## MgMn3CrO8 (Cm)
r2SCAN+U results
unit cell volume (26 atoms): 284.4 Å³
volume per atom: 10.94 Å³

## NiAgPd2In2 (P3m1)
HSE06 results
volume of the conventional unit cell (6 atoms): 97.78 Å³

## Ga2STe2 (I41md)
PBEsol results
conventional cell volume (Z = 4): 671.8 Å³

## AsInO$_3$ (Pna2$_1$)
MACE-MPA-0 (machine-learned potential) results
unit-cell volume: 271.0 Å³
number of formula units Z: 4

## KRbO$_2$ (Imm2)
MACE-MPA-0 (machine-learned potential) results
unit cell volume: 175.1 Å³
number of atoms in the cell: 8
volume per atom: 21.89 Å³

## Ta4C3Si (Pmm2)
SevenNet-l3i5 (machine-learned potential) results
remark: doubtful: it relaxed to a cell whose proportions differ from the given one's by over 8%
unit cell volume (8 atoms): 104.7 Å³
volume per atom: 13.08 Å³

## Hf3Os2Bi2 (I4/mmm)
r2SCAN results
cell volume (Z = 2): 313.5 Å³
volume per atom: 22.39 Å³

## Ag$_2$Al$_2$S$_3$Se (C2)
MACE-MPA-0+D3(BJ) (machine-learned potential) results
unit cell volume (16 atoms): 347.3 Å³

## Na2CdGe2S6 (Cc)
revPBE results
remark: it relaxed far from the starting structure
conventional cell volume (Z = 4): 1259 Å³

## CrB-type ThPt
r2SCAN+rVV10 results
cell volume V: 194.9 Å³
number of formula units Z: 4

## HfNbCN (R3m)
PET-MAD-S 1.6 (machine-learned potential) results
cell volume (hexagonal axes, 12 atoms): 138.7 Å³

## In$_3$Ir$_2$Ag (P4/mmm)
LAK results
volume of the conventional unit cell (6 atoms): 114.4 Å³

## TiNbN$_2$ (C2/m)
PBEsol results
unit cell volume (Z = 6): 240.1 Å³
volume per atom: 10.01 Å³

## CsYCdCl$_6$ (P312)
optB86b-vdW results
volume of the conventional unit cell (9 atoms): 302.5 Å³

## Hf$_3$ON (Fddd)
PBEsol results
volume of the conventional unit cell: 1086 Å³
number of atoms in the cell: 80
volume per atom: 13.57 Å³

## AlB$_3$N$_2$P$_2$ (P3m1)
PET-OMat-S (machine-learned potential) results
volume of the unit cell: 80.64 Å³
number of atoms in the cell: 8

## half-Heusler HfPtGe
r2SCAN results
unit cell volume (Z = 4): 230.2 Å³

## TaNb$_4$C$_5$ (P$\bar{6}$m2)
PET-OMAD-S (machine-learned potential) results
cell volume (10 atoms): 113.3 Å³

## InAl$_3$P$_3$Sb (P3m1)
r2SCAN+rVV10 results
cell volume (8 atoms): 189.6 Å³

## CaPtSi (P2$_1$/c)
r2SCAN results
cell volume V (Z = 4): 238.6 Å³

## Ba$_3$RuN$_3$ (Cmcm)
r2SCAN results
conventional cell volume: 596.1 Å³
number of atoms in the cell: 28
volume per atom: 21.29 Å³

## potassium vanadium trioxide (C2/c)
r2SCAN results
cell volume: 600.0 Å³
number of atoms in the cell: 40

## CdHg4Zn3S8 (P3m1)
PET-OMat-S (machine-learned potential) results
unit cell volume: 387.9 Å³
number of atoms in the cell: 16

## Ca3WO6 (P21/c)
HSE06 results
cell volume: 257.2 Å³
number of formula units Z: 2
volume per atom: 12.86 Å³